r2SCAN+D4 gives triclinic La4Se7S (P1, No. 1) a cell volume V of 307.8 Å³ and a number of formula units Z of 1. hybrid DFT (HSE06) gives Ba2HfZrO6 (Fm-3m) a cell volume V of 582.2 Å³, a number of formula units Z of 4 and a volume per atom of 14.55 Å³. DFT (PBEsol) predicts that Mn2Fe3Pt2Co (Pmm2) has a cell volume V of 102.3 Å³ and a number of formula units Z of 1. r2SCAN+rVV10 predicts that monoclinic VSnS2Se2 (C2/m, No. 12) has a cell volume V of 265.2 Å³ and a number of atoms in the cell of 12. SevenNet-l3i5 (machine-learned potential) predicts that MgSm2Y (P4mm) has a cell volume V (4 atoms) of 123.4 Å³. PET-OMat-S (machine-learned potential) gives cubic ordered In0.5Al0.5 (Fd-3m, No. 227) a cell volume V (16 atoms) of 362.3 Å³ and a volume per atom of 22.64 Å³. hybrid DFT (HSE06) gives orthorhombic Sr2SnO4 (Pbam, No. 55) a cell volume V (Z = 2) of 206.4 Å³ and a volume per atom of 14.74 Å³. DFT (r2SCAN) predicts that TaW3Mo2N6 (P3m1) has a cell volume V of 123.8 Å³ and a number of atoms in the cell of 12. r2SCAN+rVV10 predicts that delafossite AgScO2 (R-3m) has a cell volume V (hexagonal axes, Z = 3) of 163.7 Å³. DFT (r2SCAN) gives BaYAuTe3 (Cmcm) a cell volume V (24 atoms) of 776.6 Å³. PET-MAD-S 1.6+D3(BJ) (machine-learned potential) predicts that InRhF6 (C2/m) has a cell volume V of 208.8 Å³, a number of formula units Z of 2 and a volume per atom of 13.05 Å³. r2SCAN+U gives rhombohedral AgMnF3 (R3m, No. 160) a cell volume V (hexagonal axes) of 228.3 Å³ and a number of atoms in the cell of 15. DFT (PBEsol) gives hexagonal ScPt2Al (P63/mmc, No. 194) a cell volume V of 133.7 Å³ and a number of atoms in the cell of 8. rev-vdW-DF2 gives cubic Rb2WTlF6 (Fm-3m, No. 225) a cell volume V of 824.7 Å³, a number of formula units Z of 4 and a volume per atom of 20.62 Å³. DFT (r2SCAN) gives orthorhombic LaAlN2 (P212121, No. 19) a cell volume V (Z = 4) of 235.2 Å³ and a volume per atom of 14.70 Å³. MACE-MPA-0 (machine-learned potential) predicts that HfSiC2 (P63mc) has a cell volume V of 107.7 Å³ and a number of formula units Z of 2. DFT (r2SCAN) gives rhombohedral BaPbHfTiO6 (R3m, No. 160) a cell volume V (hexagonal axes) of 405.3 Å³ and a number of formula units Z of 3. hybrid DFT (HSE06) gives tetragonal AuCuAg2 (P4/mmm, No. 123) a cell volume V of 65.14 Å³ and a number of atoms in the cell of 4. MACE-MPA-0 (machine-learned potential) predicts that Mg10CdPb (P-62m) has a cell volume V of 277.8 Å³, a number of formula units Z of 1 and a volume per atom of 23.15 Å³. r2SCAN+rVV10+SOC gives monoclinic Ge4F4I3Br (Cm, No. 8) a cell volume V of 592.2 Å³, a number of atoms in the cell of 24 and a volume per atom of 24.68 Å³. rVV10 predicts that trigonal Nb2TeSe (P3m1, No. 156) has a cell volume V of 262.5 Å³ and a number of formula units Z of 3. DFT (r2SCAN) predicts that half-Heusler HfIrSb (F-43m) has a cell volume V (12 atoms) of 250.0 Å³. DFT (r2SCAN) predicts that orthorhombic CrFe3 (Immm, No. 71) has a cell volume V (Z = 2) of 94.56 Å³. LAK gives tetragonal Pd5SnP (P4/mmm, No. 123) a cell volume V of 116.5 Å³, a number of atoms in the cell of 7 and a volume per atom of 16.65 Å³. DFT (PBE) predicts that beta-Si3N4 (P63/m, No. 176) has a cell volume V of 150.5 Å³, a number of formula units Z of 2 and a volume per atom of 10.75 Å³. r2SCAN+D4 predicts that AsCl3 (R-3) has a cell volume V (hexagonal axes, Z = 6) of 746.9 Å³. r2SCAN+D4 gives monoclinic LuSb24As7S48 (Cm, No. 8) a cell volume V (Z = 2) of 3885 Å³ and a volume per atom of 24.28 Å³. DFT (r2SCAN) predicts that cubic HfPtCu4 (F-43m, No. 216) has a cell volume V (24 atoms) of 317.8 Å³. TPSS gives cubic ZnHg3Te4 (P-43m, No. 215) a cell volume V of 276.5 Å³, a number of formula units Z of 1 and a volume per atom of 34.56 Å³. DFT (PBE) predicts that D022 NbAl3 (I4/mmm, No. 139) has a cell volume V (8 atoms) of 128.0 Å³. DFT (r2SCAN) gives monoclinic AlNb2Mo3 (P2/m, No. 10) a cell volume V of 97.39 Å³, a number of atoms in the cell of 6 and a volume per atom of 16.23 Å³. hybrid DFT (HSE06) predicts that orthorhombic ReFeB2 (Amm2, No. 38) (remark: doubtful) has a cell volume V of 74.05 Å³ and a number of atoms in the cell of 8.